First-principles data

Q: What does r2SCAN give for Y8ZrN11 (space group P4mm)?
A: The bulk modulus is 140 GPa.